CuLa3SiSe7 in P63, N-on-Se substitution (N_Se), 6c (0.11, 0.58, 0.73) / DD-RSH-CAM (remark: further charges may be stable) / trap level E_t − E_v (+/0): 0.35 eV / trap depth E_c − E_t (+/0): 2.12 eV / trap level E_t − E_v (0/−): 0.88 eV / trap depth E_c − E_t (0/−): 1.60 eV
wurtzite zinc oxide, Rh-on-Zn substitution (Rh_Zn) / r2SCAN with HSE06 band edges / trap level E_t − E_v (3+/2+): 0.25 eV / trap depth E_c − E_t (3+/2+): 2.28 eV / trap level E_t − E_v (2+/+): 1.12 eV / trap depth E_c − E_t (2+/+): 1.41 eV
Cu2Al2Se3S in C2, Mg on Cu's site / r2SCAN with HSE06 band edges / trap level E_t − E_v (+/−): 2.32 eV / trap depth E_c − E_t (+/−): 0.14 eV
La2MgTiO6 in P21/c, Ti on Mg's site / r2SCAN with HSE06 band edges / trap level E_t − E_v (2+/+): 3.92 eV / trap depth E_c − E_t (2+/+): 1.02 eV / trap level E_t − E_v (+/0): 4.17 eV / trap depth E_c − E_t (+/0): 0.77 eV / trap level E_t − E_v (0/−): 4.38 eV / trap depth E_c − E_t (0/−): 0.56 eV
Cu2MoS4 (copper(I) tetrathiomolybdate) in P-42m, vacancy on the S sublattice (V_S) / hybrid DFT (HSE06) / trap level E_t − E_v (+/0): 0.31 eV / trap depth E_c − E_t (+/0): 1.52 eV
Pt3Rb2S4 in Fmmm, N-on-S substitution (N_S) / r2SCAN+rVV10 with HSE06 band edges / trap level E_t − E_v (+/0): 0.29 eV / trap depth E_c − E_t (+/0): 2.08 eV / trap level E_t − E_v (0/−): 1.09 eV / trap depth E_c − E_t (0/−): 1.28 eV
Al2MgSe4 in R-3m, Al-on-Se antisite defect (Al_Se), 6c (0, 0, 0.12) / r2SCAN+rVV10 with HSE06 band edges (remark: further charges may be stable) / trap level E_t − E_v (+/−): 1.11 eV / trap depth E_c − E_t (+/−): 0.97 eV
In2ZnAg2S5 in Cm, vacancy on the Ag sublattice (V_Ag), 2a site at (0.21, 0, 0.21) / hybrid DFT (HSE06) / trap level E_t − E_v (0/−): 0.11 eV / trap depth E_c − E_t (0/−): 1.13 eV
ordered BeGe0.5Si0.5P2 in I-4, Li-on-Be substitution (Li_Be), 2c (0, 0.5, 0.25) / r2SCAN with HSE06 band edges / trap level E_t − E_v (0/−): 0.06 eV / trap depth E_c − E_t (0/−): 1.52 eV
sulvanite-type Cu3VTe4 in P-43m, Cu on V's site / r2SCAN+rVV10 with HSE06 band edges (remark: further charges may be stable) / trap level E_t − E_v (−/2−): 0.86 eV / trap depth E_c − E_t (−/2−): 0.23 eV
SrZrO3 in Pnma, Li on Sr's site / DD-RSH-CAM / trap level E_t − E_v (0/−): 1.75 eV / trap depth E_c − E_t (0/−): 4.84 eV
SrWO4 (strontium tungstate) in P4/nbm, interstitial Sr (Sr_i) / r2SCAN with HSE06 band edges (remark: further charges may be stable) / trap level E_t − E_v (2+/+): 3.63 eV / trap depth E_c − E_t (2+/+): 1.71 eV
ordered Mg0.5Hg0.5SiP2 in I-4, vacancy on the Mg sublattice (V_Mg) / hybrid DFT (HSE06) (remark: further charges may be stable) / trap level E_t − E_v (4+/3+): 0.32 eV / trap depth E_c − E_t (4+/3+): 1.88 eV / trap level E_t − E_v (3+/−): 0.48 eV / trap depth E_c − E_t (3+/−): 1.72 eV / trap level E_t − E_v (−/2−): 0.80 eV / trap depth E_c − E_t (−/2−): 1.40 eV
Nb7LaO12 in P21/c, interstitial H atom (H_i) / r2SCAN with HSE06 band edges / trap level E_t − E_v (+/0): 1.16 eV / trap depth E_c − E_t (+/0): 0.04 eV
Cs2HfF6 (cesium hexafluorohafnate) in P-3m1, vacancy on the F sublattice (V_F) / hybrid DFT (HSE06) / trap level E_t − E_v (+/0): 7.33 eV / trap depth E_c − E_t (+/0): 2.24 eV / trap level E_t − E_v (0/−): 8.85 eV / trap depth E_c − E_t (0/−): 0.73 eV
Ag3BiO3 in I41, F on O's site, site 8b at 0.04 0.28 0.65 / r2SCAN with HSE06 band edges (remark: further charges may be stable) / trap level E_t − E_v (+/−): 1.91 eV / trap depth E_c − E_t (+/−): 0.71 eV
Sr2YAlTe5 in Cmc21, Y vacancy / hybrid DFT (HSE06) / trap level E_t − E_v (−/3−): 1.12 eV / trap depth E_c − E_t (−/3−): 0.65 eV
UTm6O12 in R-3, interstitial H atom (H_i) / r2SCAN with HSE06 band edges (remark: further charges may be stable; 4f levels left out) / trap level E_t − E_v (+/0): 2.68 eV / trap depth E_c − E_t (+/0): 1.04 eV
LiRb5O2Te in P4/mmm, vacancy on the O sublattice (V_O) / hybrid DFT (HSE06) (remark: further charges may be stable) / trap level E_t − E_v (2+/+): 0.06 eV / trap depth E_c − E_t (2+/+): 1.90 eV / trap level E_t − E_v (+/0): 1.35 eV / trap depth E_c − E_t (+/0): 0.61 eV
cubic boron nitride, vacancy on the B sublattice (V_B) / DFT (r2SCAN) / trap level E_t − E_v (+/0): -0.21 eV / trap level E_t − E_v (0/−): 1.66 eV / trap level E_t − E_v (−/2−): 2.35 eV
non-crystalline O-Si-Ca-Mg (20 at.% Si, 10 at.% Ca and 10 at.% Mg, balance O), Cr-on-Mg substitution (Cr_Mg), ⟨…⟩ over sites / hybrid DFT (HSE06) (remark: this method failed its lab check; a learned potential made the glass; HSE06 spreads holes too much in silica; often metastable; the carrier often lies away from the defect) / trap level E_t − E_v (3+/2+): -0.21 eV / trap depth E_c − E_t (3+/2+): 5.94 eV
ZnHg2S3 in Cmc21, N-on-S substitution (N_S), 4a site at (0, 0.36, 0.85) / r2SCAN with HSE06 band edges / trap level E_t − E_v (2+/+): 0.29 eV / trap depth E_c − E_t (2+/+): 0.97 eV / trap level E_t − E_v (+/−): 0.45 eV / trap depth E_c − E_t (+/−): 0.81 eV
stannite-type SnCdCu2Te4, N-on-Te substitution (N_Te) / r2SCAN+rVV10 with HSE06 band edges / trap level E_t − E_v (0/−): 0.04 eV / trap depth E_c − E_t (0/−): 0.67 eV
geikielite (MgTiO3) in R-3, interstitial Mg / r2SCAN with HSE06 band edges (remark: further charges may be stable) / trap level E_t − E_v (2+/0): 4.24 eV / trap depth E_c − E_t (2+/0): 1.07 eV
HgCd2Te3 in Cmc21, F on Te's site, site 4a at 0 0.17 0.37 / hybrid DFT (HSE06) / trap level E_t − E_v (+/0): 1.06 eV / trap depth E_c − E_t (+/0): 0.00 eV
AlLiSi2O6 in C2/c, Li-on-Al antisite defect (Li_Al) / r2SCAN with HSE06 band edges (remark: further charges may be stable) / trap level E_t − E_v (−/2−): 2.74 eV / trap depth E_c − E_t (−/2−): 4.80 eV
GaBi3S6 in Cmc21, interstitial Bi (Bi_i) / r2SCAN+rVV10 with HSE06 band edges / trap level E_t − E_v (3+/+): 1.46 eV / trap depth E_c − E_t (3+/+): 0.68 eV
SnTiBa2O6 in Fm-3m, F-on-O substitution (F_O) / hybrid DFT (HSE06) (remark: further charges may be stable) / trap level E_t − E_v (+/0): 3.72 eV / trap depth E_c − E_t (+/0): 0.76 eV / trap level E_t − E_v (0/−): 4.25 eV / trap depth E_c − E_t (0/−): 0.23 eV
non-crystalline O-Te (33.3 at.% Te, balance O), interstitial N atom (N_i), ⟨…⟩ over sites / hybrid DFT (HSE06) (remark: this method failed its lab check; a learned potential made the glass; often metastable) / trap level E_t − E_v (−/2−): 2.69 eV / trap depth E_c − E_t (−/2−): 1.23 eV
Bi2Ti4O11 in C2/c, O vacancy, site 8f at 0.18 0.26 0.72 / DD-RSH-CAM (remark: further charges may be stable) / trap level E_t − E_v (2+/0): 3.16 eV / trap depth E_c − E_t (2+/0): 1.30 eV
C14H10N6S4Zn in P21212, P-on-N substitution (P_N), 4c (0.05, 0.88, 0.98) / hybrid DFT (HSE06) / trap level E_t − E_v (2+/+): 0.56 eV / trap depth E_c − E_t (2+/+): 2.07 eV / trap level E_t − E_v (+/0): 0.98 eV / trap depth E_c − E_t (+/0): 1.65 eV
La6WO12 in R-3, Co on W's site / r2SCAN with HSE06 band edges (remark: further charges may be stable) / trap level E_t − E_v (2−/3−): 2.21 eV / trap depth E_c − E_t (2−/3−): 2.36 eV / trap level E_t − E_v (3−/4−): 3.16 eV / trap depth E_c − E_t (3−/4−): 1.41 eV